| compound | space group | case | functional | remark | result |
|---|---|---|---|---|---|
| 2H delafossite AgCoO₂ | - | Cd substituting for Ag (Cd(Ag)), in the growth that favours it most | r2SCAN with HSE06 band edges | further charges may be stable | formation energy with Fermi level at valence band top (charge +1) -0.61 eV |
| 2-MnP₄ | - | Ge substituting for P (Ge(P)), site 2i at 0.4 0.3 0.96, in the growth that favours it most | r2SCAN with HSE06 band edges | - | formation energy with Fermi level at valence band top (charge 0) 1.42 eV; formation energy with Fermi level at valence band top (charge -1) 1.45 eV |
| KH₃Se₂O₈ | P2₁/c, #14 | Pr substituting for K (Pr(K)), in equilibrium with the phases into which the crystal would decompose | r2SCAN with HSE06 band edges | further charges may be stable | formation energy with Fermi level at valence band top (charge +2) -3.16 eV; formation energy with Fermi level at valence band top (charge +1) 0.08 eV; formation energy with Fermi level at valence band top (charge 0) 2.27 eV |
| MgScGaO₄ | Imma, #74 | Mg-site vacancy (V(Mg)), in the growth that favours it most | r2SCAN with HSE06 band edges | further charges may be stable | formation energy with Fermi level at valence band top (charge +2) 3.25 eV; formation energy with Fermi level at valence band top (charge 0) 4.43 eV; formation energy with Fermi level at valence band top (charge -1) 5.12 eV; formation energy with Fermi level at valence band top (charge -2) 7.11 eV |
| W2Se3S | P-6m2 | S vacancy, in the growth that favours it most | r2SCAN+rVV10 with HSE06 band edges | - | formation energy with Fermi level at valence band top (charge 0) 2.39 eV; formation energy with Fermi level at valence band top (charge -1) 3.20 eV; formation energy with Fermi level at valence band top (charge -2) 4.52 eV |
| Sr₆Y₂Al₄O₁₅ | C2, #5 | H at an interstitial site (Hᵢ), in the growth that favours it most | r2SCAN with HSE06 band edges | - | formation energy with Fermi level at valence band top (charge +1) -2.27 eV; formation energy with Fermi level at valence band top (charge -1) 5.32 eV |
| Ag2BeSnS4 | I-4 | F on S's site, in the growth that favours it most | r2SCAN with HSE06 band edges | - | formation energy with Fermi level at valence band top (charge +1) 0.83 eV; formation energy with Fermi level at valence band top (charge 0) 1.82 eV; formation energy with Fermi level at valence band top (charge -1) 2.86 eV |
| ZnGaAsS | R3m | S vacancy, in the growth that favours it most | r2SCAN with HSE06 band edges | further charges may be stable | formation energy with Fermi level at valence band top (charge +2) 0.85 eV; formation energy with Fermi level at valence band top (charge +1) 1.48 eV; formation energy with Fermi level at valence band top (charge 0) 1.69 eV; formation energy with Fermi level at valence band top (charge -1) 3.29 eV; formation energy with Fermi level at valence band top (charge -2) 4.74 eV; formation energy with Fermi level at valence band top (charge -3) 7.14 eV |
| monazite-type LaVO₄ | - | vanadium self-interstitial, in the growth that favours it most | r2SCAN with HSE06 band edges | - | formation energy with Fermi level at valence band top (charge -1) 7.17 eV |
| Mg₂SnGeN₄ | Pmn2₁, #31 | Sn-site vacancy (V(Sn)), in equilibrium with the phases into which the crystal would decompose | r2SCAN with HSE06 band edges | further charges may be stable | formation energy with Fermi level at valence band top (charge -2) 11.00 eV; formation energy with Fermi level at valence band top (charge -3) 13.89 eV; formation energy with Fermi level at valence band top (charge -4) 17.07 eV |
| ordered Mg₀.₈Cd₀.₂S | I-4m2, #119 | H at an interstitial site (Hᵢ), in the growth that favours it most | r2SCAN with HSE06 band edges | - | formation energy with Fermi level at valence band top (charge +1) -0.17 eV; formation energy with Fermi level at valence band top (charge -1) 4.36 eV |
| YB₃O₆ | Ibam, #72 | B-site vacancy (V(B)), site 4b at 0.5 0 0.25, in the growth that favours it most | r2SCAN with HSE06 band edges | further charges may be stable | formation energy with Fermi level at valence band top (charge +3) 3.94 eV; formation energy with Fermi level at valence band top (charge +2) 3.87 eV; formation energy with Fermi level at valence band top (charge +1) 4.40 eV; formation energy with Fermi level at valence band top (charge 0) 5.64 eV; formation energy with Fermi level at valence band top (charge -1) 7.30 eV; formation energy with Fermi level at valence band top (charge -2) 8.83 eV |
| Zr3N4 | Pnma | interstitial N, in equilibrium with the phases into which the crystal would decompose | r2SCAN with HSE06 band edges | further charges may be stable | formation energy with Fermi level at valence band top (charge +3) 1.59 eV; formation energy with Fermi level at valence band top (charge +2) 2.09 eV; formation energy with Fermi level at valence band top (charge +1) 2.60 eV; formation energy with Fermi level at valence band top (charge 0) 3.93 eV; formation energy with Fermi level at valence band top (charge -1) 4.71 eV; formation energy with Fermi level at valence band top (charge -2) 7.29 eV |
| cubic CsK₂Sb | - | K self-interstitial (Kᵢ), in the growth that favours it most | r2SCAN+rVV10 with HSE06 band edges | - | formation energy with Fermi level at valence band top (charge +1) 1.04 eV; formation energy with Fermi level at valence band top (charge 0) 2.80 eV |
| ZnTe | F-43m, #216 | N substituting for Te (N(Te)), in the growth that favours it most | r2SCAN+rVV10 with HSE06 band edges | - | formation energy with Fermi level at valence band top (charge 0) 2.64 eV; formation energy with Fermi level at valence band top (charge -1) 2.72 eV |
| Rb2Pd3Se4 | Fddd | Br on Se's site, in the growth that favours it most | r2SCAN+rVV10 with HSE06 band edges | further charges may be stable | formation energy with Fermi level at valence band top (charge +1) 0.82 eV; formation energy with Fermi level at valence band top (charge -1) 3.65 eV |
| Cu₃PSe₂S₂ | Pmn2₁, #31 | N substituting for S (N(S)), in the growth that favours it most | r2SCAN with HSE06 band edges | - | formation energy with Fermi level at valence band top (charge 0) 2.19 eV; formation energy with Fermi level at valence band top (charge -1) 2.25 eV |
| ZrOS | P2₁3, #198 | N substituting for O (N(O)), in the growth that favours it most | r2SCAN with HSE06 band edges | - | formation energy with Fermi level at valence band top (charge +1) 1.92 eV; formation energy with Fermi level at valence band top (charge 0) 1.82 eV; formation energy with Fermi level at valence band top (charge -1) 2.62 eV |
| Sr(SCN)₂ | C2/c, #15 | Sr-site vacancy (V(Sr)), in equilibrium with the phases into which the crystal would decompose | r2SCAN with HSE06 band edges | further charges may be stable | formation energy with Fermi level at valence band top (charge 0) 3.75 eV; formation energy with Fermi level at valence band top (charge -1) 4.37 eV; formation energy with Fermi level at valence band top (charge -2) 6.35 eV |
| DyPSe3S | P-1 | Br on Se's site, site 2i at 0.43 0.26 0.38, in the growth that favours it most | r2SCAN+rVV10 with HSE06 band edges | - | formation energy with Fermi level at valence band top (charge +1) 0.04 eV; formation energy with Fermi level at valence band top (charge 0) 1.22 eV; formation energy with Fermi level at valence band top (charge -1) 2.57 eV |
| BiMg2O2(PO4) | Pnma | O vacancy, site 8d at 0.0 0.5 0.83, in the growth that favours it most | r2SCAN with HSE06 band edges | further charges may be stable | formation energy with Fermi level at valence band top (charge +2) -3.39 eV; formation energy with Fermi level at valence band top (charge +1) -0.50 eV; formation energy with Fermi level at valence band top (charge 0) 2.14 eV |
| ordered Cd₀.₂₅Zn₀.₇₅Te | P-43m, #215 | In substituting for Cd (In(Cd)), in the growth that favours it most | r2SCAN+rVV10 with HSE06 band edges | further charges may be stable | formation energy with Fermi level at valence band top (charge +1) -0.77 eV; formation energy with Fermi level at valence band top (charge -1) 3.11 eV |
| RhSbP | P2₁/c, #14 | Ge substituting for P (Ge(P)), in the growth that favours it most | r2SCAN with HSE06 band edges | - | formation energy with Fermi level at valence band top (charge 0) 0.73 eV; formation energy with Fermi level at valence band top (charge -1) 0.73 eV |
| Al₂MoO₆ | P4₂/mnm, #136 | C substituting for O (C(O)), site 8j at 0.3 0.3 0.33, in the growth that favours it most | r2SCAN with HSE06 band edges | further charges may be stable | formation energy with Fermi level at valence band top (charge +4) -3.63 eV |
| CuAu-type CuInS₂ | - | Mg substituting for In (Mg(In)), in the growth that favours it most | r2SCAN with HSE06 band edges | - | formation energy with Fermi level at valence band top (charge 0) 0.82 eV; formation energy with Fermi level at valence band top (charge -1) 0.88 eV |
| Rb₂YScTe₄ | P2/m, #10 | Rb-on-Y antisite defect (Rb(Y)), in the growth that favours it most | r2SCAN+rVV10 with HSE06 band edges | further charges may be stable | formation energy with Fermi level at valence band top (charge -1) 2.67 eV; formation energy with Fermi level at valence band top (charge -2) 2.99 eV |
| BiGaIr₂S₆ | P2₁/m, #11 | Sn substituting for Bi (Sn(Bi)), in the growth that favours it most | r2SCAN with HSE06 band edges | - | formation energy with Fermi level at valence band top (charge 0) 0.77 eV; formation energy with Fermi level at valence band top (charge -1) 0.91 eV |
| ZnAsF₅ | C2/c, #15 | F-site vacancy (V(F)), site 8f at 0.22 0.42 0.46, in the growth that favours it most | r2SCAN with HSE06 band edges | further charges may be stable | formation energy with Fermi level at valence band top (charge +1) -2.88 eV |
| BaCaGa₄O₈ | Imm2, #44 | Ho substituting for Ca (Ho(Ca)), in the growth that favours it most | r2SCAN with HSE06 band edges | - | formation energy with Fermi level at valence band top (charge +1) -3.30 eV; formation energy with Fermi level at valence band top (charge 0) 1.58 eV; formation energy with Fermi level at valence band top (charge -1) 7.10 eV |
| Dy₂OS₂ | P2₁/c, #14 | Cl substituting for S (Cl(S)), site 4e at 0.18 0.63 0.58, in the growth that favours it most | r2SCAN with HSE06 band edges | - | formation energy with Fermi level at valence band top (charge +1) -2.14 eV; formation energy with Fermi level at valence band top (charge 0) 1.31 eV |
| SrZnAsF | P4/nmm, #129 | Co substituting for Zn (Co(Zn)), in the growth that favours it most | r2SCAN with HSE06 band edges | - | formation energy with Fermi level at valence band top (charge +2) 0.72 eV; formation energy with Fermi level at valence band top (charge 0) 0.38 eV; formation energy with Fermi level at valence band top (charge -1) 1.17 eV; formation energy with Fermi level at valence band top (charge -2) 3.21 eV |
| Cs₄Mg₃H₁₀ | Cmce, #64 | H-site vacancy (V(H)), site 8f at 0 0.26 0.35, in equilibrium with the phases into which the crystal would decompose | r2SCAN with HSE06 band edges | - | formation energy with Fermi level at valence band top (charge +1) -2.13 eV; formation energy with Fermi level at valence band top (charge 0) 0.60 eV; formation energy with Fermi level at valence band top (charge -1) 4.52 eV |